DFT results

At the r2SCAN with HSE06 band edges level, B_Se in BCuSe₂ [Pna2₁] (site 4a at 0.11 0.14 0.61) (remark: further charges may be stable) shows a transition level ε(1+/1-) measured from the VBM of 0.27 eV, a transition level ε(1+/1-) measured down from the CBM of 2.34 eV, a transition level ε(1-/3-) measured from the VBM of 1.79 eV and a transition level ε(1-/3-) measured down from the CBM of 0.82 eV.